Simulation summary

* Cs2Ge4O9 (space group #176): r²SCAN r2SCAN gap without the coupling 3.52 eV
* GdCuS2 (space group #14), at 300 K: r²SCAN lattice thermal conductivity 1.9 W/(m K), isotopically pure lattice thermal conductivity 1.9 W/(m K), lattice thermal conductivity in 100 nm grains 1.3 W/(m K), lattice thermal diffusivity 0.93 mm²/s, isochoric heat capacity 2.04 MJ/(m³ K), heat capacity weighted anharmonic linewidth percent of frequency 4.3
* Ti2Ir2BiSb (space group #115): LDA lowest optical phonon at the zone centre (negative if imaginary) 76.22 cm⁻¹
* Rb2ZnSe2 (space group #72): r²SCAN+rVV10 energy above hull 0.0 meV/atom, cohesive energy 2.97 eV/atom, density 4.16 g/cm³
* CsRbCd2P2 (space group #99), -1.6% biaxial strain in the (001) plane: LDA volume 26.1 Å³/atom
* Zr6Rh5Cu (space group #71): r²SCAN states at the Fermi level 1.00 per eV per atom
* Zr2Pt2SnSi (space group #160): PET-OMat-S (machine-learned potential) volume 20.6 Å³/atom
* Tl4TeBrF (space group P21/m): r²SCAN+rVV10 mean Bader charge (Tl) 0.57 e, mean Bader charge (Te) -0.78 e, mean Bader charge (Br) -0.70 e, mean Bader charge (F) -0.79 e
* amorphous As0.5Te0.33Sn0.1Sb0.07: r²SCAN+rVV10 (remark: a learned potential made the glass; this method failed its lab check; its conductivities tend to be low) Allen-Feldman thermal conductivity (100 K) 0.146 W/(m K), Allen-Feldman thermal conductivity (150 K) 0.152 W/(m K), Allen-Feldman thermal conductivity (200 K) 0.155 W/(m K), Allen-Feldman thermal conductivity (250 K) 0.156 W/(m K), Allen-Feldman thermal conductivity (400 K) 0.158 W/(m K), Allen-Feldman thermal conductivity (500 K) 0.158 W/(m K)
* CsTlSnBr6 (space group #149): HSE theoretical band gap 2.58 eV
* amorphous tin indium oxide (In/(Sn+In) = 0.41): r²SCAN (remark: a learned potential made the glass) static dielectric constant 14.708
* BaLuCuFeO5 (space group #99), +1.5% uniaxial strain along [110]: r²SCAN+rVV10 (remark: not the ground state) net magnetic moment 0.54 μB/atom
* BeCdGe2As4 (space group #82), -1% uniaxial strain along [001]: HSE lowest optical phonon at the zone centre (negative if imaginary) 72.38 cm⁻¹
* a-Ti0.9Zn0.1O1.38N0.35/GaN insulator-semiconductor interface: r²SCAN with hybrid band edges (remark: a learned potential made the glass) hole barrier -0.054 eV
* Sr3Co2TiO9 (space group #5): r²SCAN+U mean Bader basin volume (Sr) 15.2 Å³, mean Bader basin volume (Co) 6.9 Å³, mean Bader basin volume (Ti) 6.7 Å³, mean Bader basin volume (O) 12.0 Å³
* Tl5Te2I (space group #140): r²SCAN+rVV10 mean Bader basin volume (Tl) 30.8 Å³, mean Bader basin volume (Te) 39.0 Å³, mean Bader basin volume (I) 42.5 Å³
* C12H16Cl6N2O3 (space group P2/c): r²SCAN+rVV10 nearest neighbours (H–O) 0.98 Å, nearest neighbours (H–N) 1.04 Å, nearest neighbours (C–H) 1.08 Å, nearest neighbours (C–C) 1.38 Å, nearest neighbours (C–Cl) 1.73 Å, nearest neighbours (H–Cl) 2.13 Å
* K6NiCl8 (space group #225): r²SCAN+U+rVV10 mean Bader charge (K) 0.85 e, mean Bader charge (Ni) 1.21 e, mean Bader charge (Cl) -0.79 e
* CuAu8In2 (space group #71): r²SCAN interband ε2 (3 eV) 6.9, interband ε2 (5 eV) 4.6
* Ba3NiRuSbO9 (space group #164): r²SCAN+U mean Bader basin volume (Ba) 22.1 Å³, mean Bader basin volume (Ni) 8.7 Å³, mean Bader basin volume (Ru) 9.8 Å³, mean Bader basin volume (Sb) 8.8 Å³, mean Bader basin volume (O) 12.8 Å³
* Li4CaSeI4 (space group I4/mmm): r²SCAN formation energy -1.54 eV/atom
* RbTiO3 (space group #12), (111) slab: r²SCAN surface energy 0.46 J/m2
* CsNa2P (space group Pmmn): r²SCAN lowest optical phonon at the zone centre (negative if imaginary) 38.74 cm⁻¹
* Au3Al2 (space group #62): r²SCAN colour CIELAB (L*) 86, colour CIELAB (a*) 0.00, colour CIELAB (b*) 1, colour CIELAB (C*) 1